TiPd2Zn2In (space group P-3m1) by DFT (r2SCAN) -> ΔEf -0.43 eV/atom
chalcopyrite Ga0.5Al0.5As, vanadium incorporated on the gallium sublattice, growth conditions most conducive to defect formation by r2SCAN with HSE06 band edges -> energy of formation for net charge +2 with the electron chemical potential at the VBM 1.74 eV, energy of formation for net charge +1 with the electron chemical potential at the VBM 1.31 eV, energy of formation for net charge 0 with the electron chemical potential at the VBM 1.22 eV, energy of formation for net charge -1 with the electron chemical potential at the VBM 2.88 eV, energy of formation for net charge -2 with the electron chemical potential at the VBM 5.13 eV
gadolinium oxide (Gd2O3) (space group C2/m) by DFT (r2SCAN) -> modulus of rigidity 54 GPa, Young modulus 143 GPa [lab value: Gd2O3 (Ia-3): Young's modulus = 124 GPa (293 K); Gd2O3 (monoclinic, C2/m): shear modulus = 58 GPa (polycrystal, 293 K, zero porosity, read from graph)]
HfSnS3 (space group Pnma), (001) surface by r2SCAN+rVV10 -> VBM depth below vacuum 5.69 eV